First-principles data

CeMnAsO (P4/nmm), for T = 600 K / DFT (r2SCAN) / lattice thermal conductivity within one 100 nm grain (a) 3.9 W/(m K) / lattice thermal conductivity within one 100 nm grain (b) 3.9 W/(m K) / lattice thermal conductivity within one 100 nm grain (c) 0.97 W/(m K)